First-principles data

C7H7BrN2O (P-1); r²SCAN+rVV10; elastic constant (C44) 8.6 GPa; elastic constant (C55) 7.6 GPa; elastic constant (C66) 4.1 GPa; elastic constant (C14) -1.0 GPa; elastic constant (C15) -2.4 GPa; elastic constant (C16) -1.4 GPa
Na2La(CO3)(PO4) (P21/m); HSE; calculated least direct gap 6.03 eV; calculated band gap with spin-orbit coupling 6.03 eV
Rh7In (Fm-3m); HSE; volume 14.1 Å³/atom
Cs2K3CuSb2 (R-3m); r²SCAN+rVV10 shifted to the HSE06 gap; refractive index at long wavelengths 2.54; electronic permittivity 6.43; refractive index at 589 nm 3.31; birefringence at long wavelengths 0.288; birefringence at 589 nm 0.758; onset of direct absorption at 1 per μm 2.16 eV
TlTeS (P1), biaxially strained by +2.25% in the (001) plane; r²SCAN; lowest optical phonon at the zone centre (negative if imaginary) 31.40 cm⁻¹
bcc Na(110) grown on hexagonal Co(0001); r²SCAN+rVV10; work of separation 1.51 J/m²; shortest distance across 2.81 Å; contact potential -2.04 eV
NaBS2 (R-3c); r²SCAN with spin–orbit coupling; valence spin splitting 0.00 meV; valence spin splitting coefficient α 0.00 eV Å; conduction spin splitting 0.00 meV; conduction spin splitting coefficient α 0.00 eV Å
Mg7SiN6 (Ibam), electrons in the conduction band; HSE06 with spin–orbit coupling; highest power factor over relaxation time (300 K) 2.1 ×10¹⁰ W/(m K² s); highest power factor over relaxation time (600 K) 5.9 ×10¹⁰ W/(m K² s); highest power factor over relaxation time (900 K) 11 ×10¹⁰ W/(m K² s)